DFT results

Q: What does r2SCAN meta-GGA give for NiCuBi intermetallic (P4/nmm, No. 129) (remark: metallic, and in good metals electrons carry most of the heat)?
A: The bulk/shear modulus ratio is 2.68, the longitudinal sound velocity is 3.56 km/s, the transverse sound velocity is 1.78 km/s, the average elastic wave velocity vm is 1.99 km/s, the Debye temperature (ΘD) is 232 K and the amorphous limit of the lattice thermal conductivity is 0.61 W m⁻¹ K⁻¹.

Task: estimate the r2SCAN meta-GGA result for magnesium zinc hafnium oxide (MgZnHfO4) (Imma, No. 74).
Answer: zinc 3d occupation number per atom 9.9, normalized first moment of the occupied Zn 3d projected density of states about the VBM -4.12 eV, hafnium 5d occupation number per atom 1.8, normalized first moment of the occupied Hf 5d projected density of states about the VBM -3.29 eV, oxygen 2p occupation number per atom 5.2 and normalized first moment of the occupied O 2p projected density of states about the VBM -2.14 eV

Task: estimate the r2SCAN meta-GGA result for RhPt2Zn3 intermetallic (P4/mmm, No. 123).
Answer: 400–700 nm absorption cross section per volume of a sphere in water in the small-particle limit 19 μm²/μm³ and 700–1350 nm absorption cross section per volume of a sphere in water in the small-particle limit 5.2 μm²/μm³

Q: What does HSE06 hybrid DFT give for HfNbSi2C4 (P3m1, No. 156)?
A: The V/N is 12.6 Å³/atom.

Task: estimate the r2SCAN shifted to the HSE06 gap result for ScAl3N4 (Cm).
Answer: n at 589 nm along the indicatrix axis 26° from the crystallographic c axis 2.17, index of refraction for b-polarized light (589 nm) 2.19 and refractive index at 589 nm in a direction 55° from the a axis 2.22

Q: What does WC give for MoRhAl (Imm2) (on the lattice of MoRhCu)?
A: The average DOS within approximately ±0.2 eV of the Fermi level is 0.611 states/eV per atom and the mean Fermi speed is 4.153 10⁵ m/s.

Q: What does r2SCAN meta-GGA give for barium bismuth oxide (Ba3Bi4O12) (Im-3m, No. 229)?
A: The shear modulus G is 73.8 GPa, the elastic modulus (E) is 184 GPa, the Poisson's ratio (μ) is 0.25, the theoretical density is 7.63 g cm⁻³, the inverse volume compressibility is 122 GPa and the A^U is 0.25.

Q: What does r2SCAN shifted to the HSE06 gap give for rubidium protactinium oxide (Rb3PaO4) (Cmmm, No. 65)?
A: The direct optical absorption onset E_onset at 1 μm⁻¹ is 4.80 eV, the computed offset of the absorption onset above the band gap is 0.93 eV, the direct optical absorption onset E_onset at 10 μm⁻¹ is 5.38 eV, the direct optical absorption coefficient α at λ = 589 nm is 0.00 per μm and the theoretical maximum power conversion efficiency of a 0.5 μm thick solar cell from direct absorption is 0.0 %.

Q: What does r2SCAN meta-GGA give for Y6Mg23Pt intermetallic (Fm-3m, No. 225)?
A: The N(EF) is 0.78 per eV per atom.

Task: estimate the r2SCAN meta-GGA result for palladium zinc boride (Pd3ZnB) (Cc, No. 9).
Answer: bulk modulus B0 152 GPa

Q: What does r2SCAN+rVV10 give for CsCdAsSe3 (P21/c)?
A: The effective mass of electrons is 2.10 m₀.

Q: What does r2SCAN+rVV10 give for the (201) surface of PdTe15O31 (P1, No. 1)?
A: The γ_surf is 0.54 J/m^2.

Task: estimate the r2SCAN+U and HSE06 result for iron chromium titanium oxide (FeCr2TiO6) (P1, No. 1).
Answer: optical dielectric constant 5.39, ε_ionic 10.2, optical index n 2.32, birefringence 0.061, electronic zero-frequency reflectivity R(0) 0.158 and electronic dipole polarizability 14.4 Å³ per formula unit

Q: What does r2SCAN+rVV10 give for CuBr2·4H2O (P21/c)?
A: The bulk modulus B0 is 22 GPa.

Task: estimate the HSE06 hybrid DFT result for Cu (+2% uniaxial strain along [110]).
Answer: computed Eg 0.00 eV
In experiments on unstrained Cu (Fm-3m), the band gap is 0 eV (a metal, no gap).

Q: What does r2SCAN meta-GGA give for BaCu3In2 intermetallic (Cmcm, No. 63)?
A: The product of resistivity and electron mean free path along the least favourable axis is 28.7 ×10⁻¹⁶ Ω m².